DFT results

Compound & Space group & Theory & Formation enthalpy [eV per atom] \\
\hline
Zr4TeS11 & Pm & r2SCAN+rVV10 & -1.39 \\
Cs₃MgBr₆ & Cmc2₁, #36 & r2SCAN+rVV10 & -1.69 \\
Sr₂RhAl & R3m, #160 & DFT (LDA) & -0.43 \\
CeInOS₂ & P4/nmm, #129 & DFT-r2SCAN & -2.09 \\
palladium(II) selenate (PdSeO₄) & C2/c, #15 & DFT-r2SCAN & -0.55 \\
Cs₃NaHg₂Cl₈ & P3̄m1, #164 & r2SCAN+rVV10 & -1.68 \\
Ni3CuBe2Zn & I4mm & DFT-r2SCAN & -0.31 \\
Sc₃SiTe₂ & P3̄m1, #164 & DFT-r2SCAN & -1.16 \\